First-principles data

r²SCAN gives HfNi6Ge4 [P-6m2] a nearest-neighbour Ni–Ge distance of 2.28 angstrom and a nearest-neighbour Hf–Ge distance of 2.85 angstrom.